Compound & Symmetry & Theory & Result \\
\hline
BaBiO3 & C2/m & r2SCAN & electrons per atom (filled shells, O 2p) 5.1; band centre from the Fermi level (filled shells, O 2p) -2.73 eV \\
K5As3O10 & P212121 & r2SCAN & electrons per atom (filled shells, O 2p) 5.0; band centre from the valence band top (filled shells, O 2p) -1.88 eV \\
Zn$_{15}$Ga & P$\bar{6}$m2, #187 & r2SCAN & electrons per atom (filled shells, Zn 3d) 10; band centre from the Fermi level (filled shells, Zn 3d) -7.98 eV; electrons per atom (filled shells, Ga 4s) 1.6; band centre from the Fermi level (filled shells, Ga 4s) -7.12 eV; electrons per atom (filled shells, Ga 4p) 3.5; band centre from the Fermi level (filled shells, Ga 4p) -4.28 eV \\
NpNbO4 & C2/c & r²SCAN+U & electrons per atom (filled shells, O 2p) 4.8; band centre from the valence band top (filled shells, O 2p) -4.91 eV \\
BaLaAg$_5$Al$_5$ & Pmmm, #47 & r2SCAN & electrons per atom (filled shells, Ag 4d) 9.7; band centre from the Fermi level (filled shells, Ag 4d) -5.42 eV; electrons per atom (filled shells, Al 3p) 2.6; band centre from the Fermi level (filled shells, Al 3p) -2.80 eV \\
ZrMoAl & Amm2, #38 & r2SCAN & electrons per atom (filled shells, Zr 4d) 3.0; band centre from the Fermi level (filled shells, Zr 4d) -1.69 eV; electrons per atom (filled shells, Mo 4d) 5.4; band centre from the Fermi level (filled shells, Mo 4d) -2.14 eV; electrons per atom (filled shells, Al 3p) 2.3; band centre from the Fermi level (filled shells, Al 3p) -2.98 eV \\
K$_2$ZrH$_6$ & Ama2, #40 & r2SCAN & electrons per atom (filled shells, K 3p) 6.0; band centre from the valence band top (filled shells, K 3p) -12.59 eV; electrons per atom (filled shells, Zr 4d) 2.9; band centre from the valence band top (filled shells, Zr 4d) -1.09 eV; electrons per atom (filled shells, H 1s) 1.3; band centre from the valence band top (filled shells, H 1s) -1.39 eV \\
Zn(NH$_3$)CO$_3$ & Pna2$_1$, #33 & r²SCAN+rVV10 & electrons per atom (filled shells, N 2p) 4.4; band centre from the valence band top (filled shells, N 2p) -5.42 eV; electrons per atom (filled shells, H 1s) 0.4; band centre from the valence band top (filled shells, H 1s) -6.67 eV \\
Sc$_3$Pd$_5$ & Cmmm, #65 & r2SCAN & electrons per atom (filled shells, Sc 3d) 1.7; band centre from the Fermi level (filled shells, Sc 3d) -2.92 eV; electrons per atom (filled shells, Pd 4d) 9.3; band centre from the Fermi level (filled shells, Pd 4d) -3.66 eV \\
Ca$_2$MgAg$_5$ & I4/mmm, #139 & r2SCAN & electrons per atom (filled shells, Ag 4d) 9.9; band centre from the Fermi level (filled shells, Ag 4d) -4.96 eV \\
KLiMnO$_2$ & C2/m, #12 & r²SCAN+U & electrons per atom (filled shells, K 3p) 5.9; band centre from the valence band top (filled shells, K 3p) -13.71 eV; electrons per atom (filled shells, Mn 3d) 5.2; band centre from the valence band top (filled shells, Mn 3d) -2.34 eV; electrons per atom (filled shells, O 2p) 5.3; band centre from the valence band top (filled shells, O 2p) -2.61 eV \\
Cu$_5$Au$_4$Ga & P$\bar{1}$, #2 & r2SCAN & electrons per atom (filled shells, Cu 3d) 9.8; band centre from the Fermi level (filled shells, Cu 3d) -2.70 eV; electrons per atom (filled shells, Au 5d) 9.7; band centre from the Fermi level (filled shells, Au 5d) -5.11 eV; electrons per atom (filled shells, Ga 4s) 1.4; band centre from the Fermi level (filled shells, Ga 4s) -7.20 eV \\
LaFeCoAs$_2$ & I$\bar{4}$m2, #119 & r2SCAN & electrons per atom (filled shells, La 5d) 2.2; electrons per atom (filled shells, La 4f) 0.2; band centre from the Fermi level (filled shells, La 4f) -1.90 eV; electrons per atom (filled shells, Fe 3d) 6.8; band centre from the Fermi level (filled shells, Fe 3d) -2.74 eV; electrons per atom (filled shells, Co 3d) 7.9 \\
nickel pyrovanadate & C2/m, #12 & r²SCAN+U & electrons per atom (filled shells, Ni 3d) 8.1; band centre from the valence band top (filled shells, Ni 3d) -2.53 eV; electrons per atom (filled shells, V 3d) 2.9; band centre from the valence band top (filled shells, V 3d) -3.72 eV; electrons per atom (filled shells, O 2p) 4.9; band centre from the valence band top (filled shells, O 2p) -2.79 eV \\
La3Pt4Cu2 & C2/m & r2SCAN & electrons per atom (filled shells, Cu 3d) 9.7; band centre from the Fermi level (filled shells, Cu 3d) -2.90 eV \\
nitinol & Pnma, #62 & r2SCAN & electrons per atom (filled shells, Ti 3d) 3.0; band centre from the Fermi level (filled shells, Ti 3d) -2.15 eV; electrons per atom (filled shells, Ni 3d) 8.8; band centre from the Fermi level (filled shells, Ni 3d) -2.65 eV \\
Ba6NiPd & P-31c & r2SCAN & electrons per atom (filled shells, Ba 5p) 6.0; band centre from the Fermi level (filled shells, Ba 5p) -14.40 eV; electrons per atom (filled shells, Ni 3d) 9.2; band centre from the Fermi level (filled shells, Ni 3d) -1.41 eV; electrons per atom (filled shells, Pd 4d) 9.7; band centre from the Fermi level (filled shells, Pd 4d) -2.88 eV \\
Zr6Ru5Al7 & P63/mcm & r2SCAN & electrons per atom (filled shells, Zr 4d) 3.0; band centre from the Fermi level (filled shells, Zr 4d) -1.92 eV; electrons per atom (filled shells, Ru 4d) 7.4; band centre from the Fermi level (filled shells, Ru 4d) -2.36 eV; electrons per atom (filled shells, Al 3p) 2.3; band centre from the Fermi level (filled shells, Al 3p) -2.92 eV \\
TlRu(SO$_4$)$_2$ & R$\bar{3}$, #148 & r2SCAN & electrons per atom (filled shells, Tl 6s) 2.0; band centre from the valence band top (filled shells, Tl 6s) -3.47 eV; electrons per atom (filled shells, Tl 6p) 0.4; band centre from the valence band top (filled shells, Tl 6p) -5.12 eV; electrons per atom (filled shells, Ru 4d) 6.2; band centre from the valence band top (filled shells, Ru 4d) -2.08 eV \\
LaMnIrGe$_2$ & I$\bar{4}$m2, #119 & r2SCAN & electrons per atom (filled shells, Ir 5d) 8.1; band centre from the Fermi level (filled shells, Ir 5d) -3.06 eV; electrons per atom (filled shells, Ge 4s) 1.4; band centre from the Fermi level (filled shells, Ge 4s) -9.39 eV; electrons per atom (filled shells, Ge 4p) 3.0; band centre from the Fermi level (filled shells, Ge 4p) -3.53 eV \\
RbErO$_2$ & R$\bar{3}$m, #166 & r2SCAN & electrons per atom (filled shells, Rb 4p) 5.9; band centre from the valence band top (filled shells, Rb 4p) -10.02 eV; electrons per atom (filled shells, Er 5d) 1.3; band centre from the valence band top (filled shells, Er 5d) -1.66 eV; electrons per atom (filled shells, O 2p) 5.1; band centre from the valence band top (filled shells, O 2p) -1.11 eV \\
BaPd$_5$Au$_7$ & Imm2, #44 & r2SCAN & electrons per atom (filled shells, Ba 5p) 6.0; band centre from the Fermi level (filled shells, Ba 5p) -12.94 eV; electrons per atom (filled shells, Pd 4d) 9.4; band centre from the Fermi level (filled shells, Pd 4d) -2.30 eV; electrons per atom (filled shells, Au 5d) 9.8; band centre from the Fermi level (filled shells, Au 5d) -3.95 eV \\
C$_{12}$H$_{17}$N$_3$O$_7$ & P$\bar{1}$, #2 & r²SCAN+rVV10 & electrons per atom (filled shells, C 2p) 2.5; band centre from the valence band top (filled shells, C 2p) -5.56 eV; electrons per atom (filled shells, H 1s) 0.5; band centre from the valence band top (filled shells, H 1s) -6.69 eV; electrons per atom (filled shells, O 2p) 4.7; band centre from the valence band top (filled shells, O 2p) -4.69 eV \\
Pd$_9$Zn$_2$Bi & P4/mmm, #123 & r2SCAN & electrons per atom (filled shells, Pd 4d) 9.4; band centre from the Fermi level (filled shells, Pd 4d) -2.59 eV; electrons per atom (filled shells, Zn 3d) 10; band centre from the Fermi level (filled shells, Zn 3d) -6.89 eV; electrons per atom (filled shells, Bi 6s) 1.8; band centre from the Fermi level (filled shells, Bi 6s) -11.03 eV \\
Mn$_2$Au$_6$Al & P4$_2$/mnm, #136 & r2SCAN & electrons per atom (filled shells, Mn 3d) 5.5; band centre from the Fermi level (filled shells, Mn 3d) -3.62 eV; electrons per atom (filled shells, Au 5d) 9.7; band centre from the Fermi level (filled shells, Au 5d) -5.10 eV; electrons per atom (filled shells, Al 3p) 2.7; band centre from the Fermi level (filled shells, Al 3p) -4.63 eV \\
K(NH$_3$)$_2$S & C2/c, #15 & r²SCAN+rVV10 & electrons per atom (filled shells, S 3p) 4.7; band centre from the Fermi level (filled shells, S 3p) -2.32 eV \\
AgBiW2O8 & C2/m & r2SCAN & electrons per atom (filled shells, W 5d) 3.1; band centre from the valence band top (filled shells, W 5d) -4.74 eV; electrons per atom (filled shells, O 2p) 4.9; band centre from the valence band top (filled shells, O 2p) -3.14 eV \\
Hf$_4$C$_2$BiS & P$\bar{6}$m2, #187 & r2SCAN & electrons per atom (filled shells, Hf 5d) 3.0; band centre from the Fermi level (filled shells, Hf 5d) -3.84 eV; electrons per atom (filled shells, C 2p) 3.3; band centre from the Fermi level (filled shells, C 2p) -4.07 eV; electrons per atom (filled shells, Bi 6s) 1.7; band centre from the Fermi level (filled shells, Bi 6s) -11.87 eV \\
La$_2$Rh$_3$Sn$_5$ & Cmc2$_1$, #36 & r2SCAN & electrons per atom (filled shells, La 5d) 2.3; band centre from the Fermi level (filled shells, La 5d) -2.61 eV; electrons per atom (filled shells, La 4f) 0.2; band centre from the Fermi level (filled shells, La 4f) -1.69 eV; electrons per atom (filled shells, Rh 4d) 8.4; band centre from the Fermi level (filled shells, Rh 4d) -2.35 eV \\
Ca$_2$GeB$_2$O$_7$ & P$\bar{4}$2$_1$m, #113 & r2SCAN & electrons per atom (filled shells, O 2p) 5.1; band centre from the valence band top (filled shells, O 2p) -2.56 eV \\
HfCoCuIn & F$\bar{4}$3m, #216 & r2SCAN & electrons per atom (filled shells, Hf 5d) 3.3; band centre from the Fermi level (filled shells, Hf 5d) -2.66 eV; electrons per atom (filled shells, Co 3d) 7.8; band centre from the Fermi level (filled shells, Co 3d) -2.40 eV; electrons per atom (filled shells, Cu 3d) 9.7; band centre from the Fermi level (filled shells, Cu 3d) -3.79 eV \\
Au$_2$ZnGa$_2$ & P6$_3$/mmc, #194 & r2SCAN & electrons per atom (filled shells, Ga 4p) 2.2; band centre from the Fermi level (filled shells, Ga 4p) -3.91 eV \\